Computed values

According to DFT (r2SCAN), K₂PbO₃ in P6₃/mcm, No. 193 has a unit-cell volume (24 atoms) of 388.6 Å³.
At the DFT (PBE) level, jalpaite Ag₃CuS₂ shows a unit-cell volume of 924.5 Å³ and a number of formula units Z of 8.
According to r2SCAN+rVV10, InAlSe₃ in R3m, No. 160 has a unit-cell volume (hexagonal axes, 15 atoms) of 380.4 Å³.
At the DFT (PBEsol) level, Zr₂SnSiO₈ in P-1, No. 2 shows a unit-cell volume (12 atoms) of 134.7 Å³ and a volume per atom of 11.23 Å³.
According to r2SCAN+SOC, La₄Cd₃Ga in R-3m, No. 166 has a unit-cell volume (hexagonal axes) of 706.9 Å³ and a number of atoms in the cell of 24.
According to DFT (PBE), Ir₂TaGa in P6₃/mmc, No. 194 has a unit-cell volume (8 atoms) of 129.4 Å³.
At the PET-OMat-S (machine-learned potential) level, Ag₂Cu₃Ge in R-3m, No. 166 shows a unit-cell volume (hexagonal axes) of 262.3 Å³ and a number of atoms in the cell of 18.
At the r2SCAN+U level, CaV2O5 in Pmmn shows a unit-cell volume of 200.0 Å³, a number of formula units Z of 2 and a volume per atom of 12.50 Å³.
At the hybrid DFT (HSE06) level, SrCaTi₂F₁₂ in R-3m, No. 166 shows a unit-cell volume (hexagonal axes) of 611.6 Å³ and a number of formula units Z of 3.
At the DFT (LDA) level, AlTiGeN in P-6m2, No. 187 shows a unit-cell volume of 122.7 Å³ and a number of formula units Z of 2.
At the DFT (r2SCAN) level, Ba₂Au₃In₅ in Ibam, No. 72 shows a unit-cell volume of 1083 Å³ and a number of formula units Z of 4.
At the HISS level, FeZn₃Te₄ in P-42m, No. 111 shows a unit-cell volume (Z = 1) of 231.5 Å³.
At the HSE06+D3 level, HBr2 in P-1 shows a unit-cell volume (Z = 2) of 154.3 Å³.
At the DFT (r2SCAN) level, BaNi₂Cu₂Au₂ZnSn₂ in Immm, No. 71 shows a unit-cell volume (160 atoms) of 3043 Å³.
According to r2SCAN0, EuPd₂Si₂ in I4/mmm, No. 139 has a unit-cell volume of 179.0 Å³ and a number of formula units Z of 2.
At the DFT (r2SCAN) level, Tb2PdSb4 in P-4m2 shows a unit-cell volume of 182.5 Å³ and a number of formula units Z of 1.